| Crystal | Space group | Theory | Result |
|---|---|---|---|
| Zr₄IrCu | Cmmm | r2SCAN | unscreened Drude plasma frequency ħω_p 3.46 eV; smallest eigenvalue of the unscreened plasma frequency tensor 3.20 eV; first (lowest) plasmon energy 15.07 eV; plasmonic figure of merit −ε′/ε″ at 633 nm 0.10; solar absorptance at zero transmittance 37 %; light transmittance τv of a 10 nm layer 18 % |
| CoAgZn₂ | P4/mmm | r2SCAN | unscreened Drude plasma frequency ħω_p 5.27 eV; smallest eigenvalue of the unscreened plasma frequency tensor 4.02 eV; first (lowest) plasmon energy 12.03 eV; plasmonic figure of merit −ε′/ε″ at 633 nm 0.42; solar absorptance at zero transmittance 37 %; light transmittance τv of a 10 nm layer 22 % |
| Pt₅Ag₃ | C2/m | r2SCAN | unscreened Drude plasma frequency ħω_p 4.98 eV; smallest eigenvalue of the unscreened plasma frequency tensor 3.84 eV; first (lowest) plasmon energy 23.85 eV; plasmonic figure of merit −ε′/ε″ at 633 nm 0.77; solar absorptance at zero transmittance 28 %; light transmittance τv of a 10 nm layer 25 % |
| Ca₃Cu₆Al₂ | Im-3m | r2SCAN | unscreened Drude plasma frequency ħω_p 4.23 eV; first (lowest) plasmon energy 12.28 eV; plasmonic figure of merit −ε′/ε″ at 633 nm 1.0; solar absorptance at zero transmittance 33 %; light transmittance τv of a 10 nm layer 40 %; mean ε2 over 800–2500 nm (interband only, no Drude term) 32 |
| YMg₂Cu₉ | P6₃/mmc | r2SCAN | unscreened Drude plasma frequency ħω_p 4.67 eV; smallest eigenvalue of the unscreened plasma frequency tensor 3.72 eV; plasmonic figure of merit −ε′/ε″ at 633 nm 1.6; solar absorptance at zero transmittance 22 %; light transmittance τv of a 10 nm layer 38 %; mean ε2 over 800–2500 nm (interband only, no Drude term) 51 |
| Y₅MgGa₄ | P4/mmm | r2SCAN | unscreened Drude plasma frequency ħω_p 3.14 eV; smallest eigenvalue of the unscreened plasma frequency tensor 2.42 eV; first (lowest) plasmon energy 13.35 eV; plasmonic figure of merit −ε′/ε″ at 633 nm 0.13; solar absorptance at zero transmittance 39 %; light transmittance τv of a 10 nm layer 17 % |
| RhIr₂Cu | P4mm | r2SCAN | unscreened Drude plasma frequency ħω_p 6.45 eV; smallest eigenvalue of the unscreened plasma frequency tensor 5.80 eV; plasmonic figure of merit −ε′/ε″ at 633 nm 0.73; solar absorptance at zero transmittance 22 %; light transmittance τv of a 10 nm layer 11 %; bandwidth of hyperbolic dispersion 0.00 eV |
| LiThPdGe₂ | I-4m2 | r2SCAN | unscreened Drude plasma frequency ħω_p 3.70 eV; smallest eigenvalue of the unscreened plasma frequency tensor 3.43 eV; first (lowest) plasmon energy 15.60 eV; solar absorptance at zero transmittance 49 %; light transmittance τv of a 10 nm layer 27 %; bandwidth of hyperbolic dispersion 0.00 eV |
| Zr₂CuZn | P4/mmm | r2SCAN | unscreened Drude plasma frequency ħω_p 3.85 eV; first (lowest) plasmon energy 14.64 eV; plasmonic figure of merit −ε′/ε″ at 633 nm 0.09; solar absorptance at zero transmittance 43 %; light transmittance τv of a 10 nm layer 25 %; bandwidth of hyperbolic dispersion 0.00 eV |
| Ag₃Au₄Ge | I4/mmm | r2SCAN | unscreened Drude plasma frequency ħω_p 6.22 eV; smallest eigenvalue of the unscreened plasma frequency tensor 5.47 eV; plasmonic figure of merit −ε′/ε″ at 633 nm 0.90; solar absorptance at zero transmittance 26 %; light transmittance τv of a 10 nm layer 26 %; bandwidth of hyperbolic dispersion 0.00 eV |
| LaAuN | P4/nmm | r2SCAN | unscreened Drude plasma frequency ħω_p 3.97 eV; smallest eigenvalue of the unscreened plasma frequency tensor 3.90 eV; first (lowest) plasmon energy 12.40 eV; interband absorption edge 0.45 eV; solar absorptance at zero transmittance 62 %; light transmittance τv of a 10 nm layer 46 % |
| LaMg₂Sn | P4/mmm | r2SCAN | unscreened Drude plasma frequency ħω_p 4.40 eV; first (lowest) plasmon energy 12.21 eV; plasmonic figure of merit −ε′/ε″ at 633 nm 0.21; solar absorptance at zero transmittance 41 %; light transmittance τv of a 10 nm layer 22 %; bandwidth of hyperbolic dispersion 0.00 eV |
| Ba₂Pt₄InGe₃ | P-4m2 | r2SCAN | unscreened Drude plasma frequency ħω_p 4.11 eV; smallest eigenvalue of the unscreened plasma frequency tensor 3.38 eV; first (lowest) plasmon energy 12.38 eV; plasmonic figure of merit −ε′/ε″ at 633 nm 0.27; solar absorptance at zero transmittance 39 %; light transmittance τv of a 10 nm layer 30 % |
| ordered ScIn₀.₅Al₀.₅ | P4/mmm | r2SCAN | unscreened Drude plasma frequency ħω_p 3.65 eV; smallest eigenvalue of the unscreened plasma frequency tensor 3.56 eV; first (lowest) plasmon energy 13.44 eV; solar absorptance at zero transmittance 46 %; light transmittance τv of a 10 nm layer 28 %; bandwidth of hyperbolic dispersion 0.00 eV |
| Sc₂Rh₃Pt₃ | Pmmm | r2SCAN | unscreened Drude plasma frequency ħω_p 5.70 eV; smallest eigenvalue of the unscreened plasma frequency tensor 5.56 eV; first (lowest) plasmon energy 11.59 eV; plasmonic figure of merit −ε′/ε″ at 633 nm 0.39; solar absorptance at zero transmittance 37 %; light transmittance τv of a 10 nm layer 25 % |
| VMn₂Rh | P4/mmm | r2SCAN | unscreened Drude plasma frequency ħω_p 4.49 eV; smallest eigenvalue of the unscreened plasma frequency tensor 4.42 eV; first (lowest) plasmon energy 9.33 eV; solar absorptance at zero transmittance 46 %; light transmittance τv of a 10 nm layer 20 %; bandwidth of hyperbolic dispersion 0.00 eV |
| Y3IrC4 | Immm | r2SCAN | unscreened Drude plasma frequency ħω_p 3.55 eV; smallest eigenvalue of the unscreened plasma frequency tensor 2.03 eV; first (lowest) plasmon energy 14.12 eV; solar absorptance at zero transmittance 58 %; light transmittance τv of a 10 nm layer 36 %; bandwidth of hyperbolic dispersion 0.24 eV |
| V₃Ru | Immm | r2SCAN | unscreened Drude plasma frequency ħω_p 5.63 eV; smallest eigenvalue of the unscreened plasma frequency tensor 5.33 eV; first (lowest) plasmon energy 10.54 eV; solar absorptance at zero transmittance 36 %; light transmittance τv of a 10 nm layer 13 %; bandwidth of hyperbolic dispersion 0.00 eV |
| Mg₃In₄Sn | C2/m | r2SCAN | unscreened Drude plasma frequency ħω_p 7.46 eV; smallest eigenvalue of the unscreened plasma frequency tensor 6.43 eV; first (lowest) plasmon energy 11.56 eV; plasmonic figure of merit −ε′/ε″ at 633 nm 1.9; solar absorptance at zero transmittance 16 %; light transmittance τv of a 10 nm layer 23 % |
| Zr₄AuGaC₂ | P-6m2 | r2SCAN | unscreened Drude plasma frequency ħω_p 3.71 eV; smallest eigenvalue of the unscreened plasma frequency tensor 2.28 eV; first (lowest) plasmon energy 14.48 eV; solar absorptance at zero transmittance 47 %; light transmittance τv of a 10 nm layer 34 %; bandwidth of hyperbolic dispersion 0.00 eV |
| CaCuGe₃ | C2/m | r2SCAN | unscreened Drude plasma frequency ħω_p 4.42 eV; smallest eigenvalue of the unscreened plasma frequency tensor 2.45 eV; first (lowest) plasmon energy 14.99 eV; solar absorptance at zero transmittance 40 %; light transmittance τv of a 10 nm layer 24 %; bandwidth of hyperbolic dispersion 0.00 eV |
| La₂Ni₅Cu₅ | Pmmm | r2SCAN | unscreened Drude plasma frequency ħω_p 3.87 eV; smallest eigenvalue of the unscreened plasma frequency tensor 3.09 eV; first (lowest) plasmon energy 8.67 eV; plasmonic figure of merit −ε′/ε″ at 633 nm 0.32; solar absorptance at zero transmittance 38 %; light transmittance τv of a 10 nm layer 24 % |
| Ca2Au3AlGe4 | P-4m2 | r2SCAN | unscreened Drude plasma frequency ħω_p 4.46 eV; smallest eigenvalue of the unscreened plasma frequency tensor 2.44 eV; first (lowest) plasmon energy 14.23 eV; solar absorptance at zero transmittance 44 %; light transmittance τv of a 10 nm layer 25 %; bandwidth of hyperbolic dispersion 0.00 eV |
| TiVRuAl | F-43m | r2SCAN | unscreened Drude plasma frequency ħω_p 3.53 eV; first (lowest) plasmon energy 18.73 eV; solar absorptance at zero transmittance 49 %; light transmittance τv of a 10 nm layer 18 %; mean ε2 over 800–2500 nm (interband only, no Drude term) 12 |
| TaMoIr2 | P4/mmm | r2SCAN | unscreened Drude plasma frequency ħω_p 7.45 eV; first (lowest) plasmon energy 13.95 eV; solar absorptance at zero transmittance 37 %; light transmittance τv of a 10 nm layer 16 %; bandwidth of hyperbolic dispersion 0.00 eV; mean ε2 over 800–2500 nm (interband only, no Drude term) 22 |
| La2YMg2 | Cmmm | r2SCAN | unscreened Drude plasma frequency ħω_p 3.03 eV; smallest eigenvalue of the unscreened plasma frequency tensor 2.40 eV; first (lowest) plasmon energy 10.74 eV; plasmonic figure of merit −ε′/ε″ at 633 nm 0.52; solar absorptance at zero transmittance 35 %; light transmittance τv of a 10 nm layer 24 % |
| Y₃Cu₂Al | P4/mmm | r2SCAN | unscreened Drude plasma frequency ħω_p 3.58 eV; smallest eigenvalue of the unscreened plasma frequency tensor 3.10 eV; first (lowest) plasmon energy 12.52 eV; plasmonic figure of merit −ε′/ε″ at 633 nm 0.06; solar absorptance at zero transmittance 45 %; light transmittance τv of a 10 nm layer 31 % |
| Cu₃Si (tricopper silicide) | I4/mmm | r2SCAN | unscreened Drude plasma frequency ħω_p 7.41 eV; smallest eigenvalue of the unscreened plasma frequency tensor 6.92 eV; plasmonic figure of merit −ε′/ε″ at 633 nm 1.5; solar absorptance at zero transmittance 26 %; light transmittance τv of a 10 nm layer 38 %; mean ε2 over 800–2500 nm (interband only, no Drude term) 33 |
| SrInAl | C2/m | r2SCAN | unscreened Drude plasma frequency ħω_p 2.68 eV; smallest eigenvalue of the unscreened plasma frequency tensor 2.07 eV; first (lowest) plasmon energy 11.44 eV; solar absorptance at zero transmittance 42 %; light transmittance τv of a 10 nm layer 14 %; bandwidth of hyperbolic dispersion 0.00 eV |
| LaCu₄Si₃ | P4/mmm | r2SCAN | unscreened Drude plasma frequency ħω_p 5.57 eV; smallest eigenvalue of the unscreened plasma frequency tensor 4.96 eV; first (lowest) plasmon energy 15.13 eV; plasmonic figure of merit −ε′/ε″ at 633 nm 0.13; solar absorptance at zero transmittance 42 %; light transmittance τv of a 10 nm layer 41 % |
| Sr₂Pt₆SnSi | C2/m | r2SCAN | unscreened Drude plasma frequency ħω_p 3.45 eV; smallest eigenvalue of the unscreened plasma frequency tensor 3.01 eV; first (lowest) plasmon energy 11.77 eV; plasmonic figure of merit −ε′/ε″ at 633 nm 0.05; solar absorptance at zero transmittance 44 %; light transmittance τv of a 10 nm layer 25 % |
| La2Mg3Ga2 | C2/m | r2SCAN | unscreened Drude plasma frequency ħω_p 3.32 eV; smallest eigenvalue of the unscreened plasma frequency tensor 2.46 eV; first (lowest) plasmon energy 11.79 eV; plasmonic figure of merit −ε′/ε″ at 633 nm 0.16; solar absorptance at zero transmittance 39 %; light transmittance τv of a 10 nm layer 20 % |